DFT results

DFT-r2SCAN gives Y2NiPdC (P4/mmm) a field gradient Vzz (Y) of -15.9 ×10²¹ V/m², a field gradient's asymmetry (Y) of 0.01, a field gradient Vzz (Ni) of -6.13 ×10²¹ V/m², a field gradient's asymmetry (Ni) of 0.00, a quadrupole coupling size (Ni) of 24.0 MHz and a highest NQR line (Ni) of 12.0 MHz. r2SCAN+rVV10 predicts that Na4BiSb3Te8 (R-3m) has a field gradient Vzz (Bi) of 4.08 ×10²¹ V/m², a field gradient's asymmetry (Bi) of 0.00, a quadrupole coupling size (Bi) of 41.6 MHz, a highest NQR line (Bi) of 6.94 MHz, a field gradient Vzz (Sb) of 1.56 ×10²¹ V/m² and a field gradient's asymmetry (Sb) of 0.26. DFT-r2SCAN predicts that TaV5W4 (P4/mmm) has a field gradient Vzz (Ta) of -3.01 ×10²¹ V/m², a field gradient's asymmetry (Ta) of 0.00, a quadrupole coupling size (Ta) of 231 MHz and a highest NQR line (Ta) of 49.4 MHz. DFT-r2SCAN gives CrAu6Zn (P4/mmm) a field gradient Vzz (Cr) of -0.06 ×10²¹ V/m², a field gradient's asymmetry (Cr) of 0.00, a quadrupole coupling size (Cr) of 0.219 MHz, a highest NQR line (Cr) of 0.109 MHz, a field gradient Vzz (Zn) of -0.24 ×10²¹ V/m² and a field gradient's asymmetry (Zn) of 0.00. DFT-r2SCAN gives Zr4Pd2In5 (P2/m) a field gradient Vzz (Pd) of 6.44 ×10²¹ V/m², a field gradient's asymmetry (Pd) of 0.62, a quadrupole coupling size (Pd) of 103 MHz and a highest NQR line (Pd) of 29.0 MHz. r2SCAN+rVV10 predicts that CuTeBr (P21/c) has a field gradient Vzz (Br) of 24.5 ×10²¹ V/m², a field gradient's asymmetry (Br) of 0.30, a quadrupole coupling size (Br) of 183 MHz and a highest NQR line (Br) of 92.7 MHz. DFT-r2SCAN gives Na4VO4(OH) (Pnma) a field gradient Vzz (V) of 1.94 ×10²¹ V/m², a field gradient's asymmetry (V) of 0.17, a quadrupole coupling size (V) of 2.44 MHz, a highest NQR line (V) of 0.521 MHz, a field gradient Vzz (H) of 4.58 ×10²¹ V/m² and a field gradient's asymmetry (H) of 0.00. DFT-r2SCAN predicts that Y3Rh2Zn9 (Immm) has a field gradient Vzz (Rh) of 2.76 ×10²¹ V/m² and a field gradient's asymmetry (Rh) of 0.84. r2SCAN+U+rVV10 gives CsTlFeBr4 (P21/m) a field gradient Vzz (Fe) of 19.6 ×10²¹ V/m² and a field gradient's asymmetry (Fe) of 0.00. DFT-r2SCAN gives Zn4Ta2O9 (P-3c1) a field gradient Vzz (Ta) of 15.8 ×10²¹ V/m², a field gradient's asymmetry (Ta) of 0.00, a quadrupole coupling size (Ta) of 1207 MHz and a highest NQR line (Ta) of 259 MHz. DFT-r2SCAN predicts that Na3RuH7 (P42/mnm) has a field gradient Vzz (Ru) of -8.26 ×10²¹ V/m², a field gradient's asymmetry (Ru) of 0.34, a quadrupole coupling size (Ru) of 91.9 MHz and a highest NQR line (Ru) of 27.0 MHz. DFT-r2SCAN gives RbTl(BH4)2 (R-3m) a field gradient Vzz (Rb) of -0.64 ×10²¹ V/m², a field gradient's asymmetry (Rb) of 0.00, a quadrupole coupling size (Rb) of 2.06 MHz, a highest NQR line (Rb) of 1.03 MHz, a field gradient Vzz (Tl) of 3.21 ×10²¹ V/m² and a field gradient's asymmetry (Tl) of 0.00. DFT-r2SCAN gives YIrBN (P4/nmm) a field gradient Vzz (Y) of -12.6 ×10²¹ V/m², a field gradient's asymmetry (Y) of 0.00 and a field gradient's asymmetry (B) of 0.00. DFT-r2SCAN gives KUBS4 (P21/m) a field gradient Vzz (K) of 1.28 ×10²¹ V/m², a field gradient's asymmetry (K) of 0.45, a quadrupole coupling size (K) of 1.86 MHz, a highest NQR line (K) of 0.961 MHz, a field gradient Vzz (B) of 0.27 ×10²¹ V/m² and a field gradient's asymmetry (B) of 0.48. r2SCAN+rVV10 predicts that AgSn2Se4 (I-4) has a field gradient Vzz (Ag) of 0.76 ×10²¹ V/m², a field gradient's asymmetry (Ag) of 0.00, a field gradient Vzz (Se) of -23.8 ×10²¹ V/m² and a field gradient's asymmetry (Se) of 0.66. DFT-r2SCAN predicts that Ba2Ca2Mg (I4/mmm) has a field gradient Vzz (Ba) of -1.15 ×10²¹ V/m², a field gradient's asymmetry (Ba) of 0.00, a quadrupole coupling size (Ba) of 6.54 MHz, a highest NQR line (Ba) of 3.27 MHz, a field gradient Vzz (Ca) of 0.19 ×10²¹ V/m² and a field gradient's asymmetry (Ca) of 0.00. DFT-r2SCAN gives ZnPtO3 (R-3) a field gradient Vzz (Zn) of 4.86 ×10²¹ V/m², a field gradient's asymmetry (Zn) of 0.00, a quadrupole coupling size (Zn) of 14.3 MHz, a highest NQR line (Zn) of 4.30 MHz, a field gradient Vzz (O) of -11.9 ×10²¹ V/m² and a field gradient's asymmetry (O) of 0.27. r2SCAN+rVV10 gives scandium(III) iodate (R-3) a field gradient Vzz (Sc) of 1.38 ×10²¹ V/m², a field gradient's asymmetry (Sc) of 0.00, a quadrupole coupling size (Sc) of 7.32 MHz, a highest NQR line (Sc) of 1.57 MHz, a field gradient Vzz (I) of -58.3 ×10²¹ V/m² and a field gradient's asymmetry (I) of 0.13. DFT-r2SCAN gives CaNi5Sn (Pnma) a field gradient Vzz (Ca) of 1.31 ×10²¹ V/m², a field gradient's asymmetry (Ca) of 0.32, a quadrupole coupling size (Ca) of 1.29 MHz, a highest NQR line (Ca) of 0.273 MHz, a field gradient Vzz (Sn) of -6.81 ×10²¹ V/m² and a field gradient's asymmetry (Sn) of 0.80. DFT-r2SCAN gives YScS (Pmmn) a field gradient Vzz (Y) of -3.24 ×10²¹ V/m², a field gradient's asymmetry (Y) of 0.73, a field gradient Vzz (Sc) of 0.82 ×10²¹ V/m², a field gradient's asymmetry (Sc) of 0.03, a quadrupole coupling size (Sc) of 4.35 MHz and a highest NQR line (Sc) of 0.931 MHz. DFT-r2SCAN gives Pt2B (Pnnm) a field gradient Vzz (B) of 0.69 ×10²¹ V/m², a field gradient's asymmetry (B) of 0.39, a quadrupole coupling size (B) of 0.673 MHz and a highest NQR line (B) of 0.345 MHz. DFT-r2SCAN predicts that tantalum(III) nitride (I41md) has a field gradient Vzz (Ta) of -10.4 ×10²¹ V/m², a field gradient's asymmetry (Ta) of 0.74, a quadrupole coupling size (Ta) of 797 MHz, a highest NQR line (Ta) of 161 MHz, a field gradient Vzz (N) of -1.28 ×10²¹ V/m² and a field gradient's asymmetry (N) of 0.81. r2SCAN+rVV10 predicts that Ba3Bi2O (Pbam) has a field gradient Vzz (O) of 1.07 ×10²¹ V/m², a field gradient's asymmetry (O) of 0.49, a quadrupole coupling size (O) of 0.662 MHz and a highest NQR line (O) of 0.190 MHz. DFT-r2SCAN predicts that Ru2NbSn (I4/mmm) has a field gradient Vzz (Ru) of -0.27 ×10²¹ V/m², a field gradient's asymmetry (Ru) of 0.00, a quadrupole coupling size (Ru) of 2.95 MHz, a highest NQR line (Ru) of 0.886 MHz, a field gradient Vzz (Nb) of -0.54 ×10²¹ V/m² and a field gradient's asymmetry (Nb) of 0.00.